According to r2SCAN meta-GGA, SiGe [P63/mmc] has a cell volume of 71.48 Å³ and a number of formula units Z of 2.
According to MACE-MPA-0 (machine-learned potential), rhombohedral Ga8P3NAs4 [R3m] has a unit cell volume (hexagonal axes) of 1006 Å³ and a number of atoms in the cell of 48.
According to GAM, CsCdP [P63/mmc] has a cell volume of 209.2 Å³ and a number of formula units Z of 2.
According to r2SCAN meta-GGA, Sc2AlGaN4 [Pm] has a unit cell volume of 200.5 Å³, a number of formula units Z of 2 and a volume per atom of 12.53 Å³.
According to r2SCAN meta-GGA, rhombohedral Zn3N2 [R-3m] has a volume of the conventional unit cell (hexagonal axes, 15 atoms) of 194.2 Å³.
According to r2SCAN meta-GGA, tetragonal SmCo2B2 [I4/mmm] has a unit-cell volume of 122.6 Å³ and a number of atoms in the cell of 10.
At the GGA-PBEsol level, L12 TiNi3 shows a unit cell volume (4 atoms) of 45.07 Å³ and a volume per atom of 11.27 Å³.
At the r2SCAN50+SOC level, Ba2SrGa2AsP3 [Cm] shows a unit cell volume of 477.4 Å³ and a number of formula units Z of 2.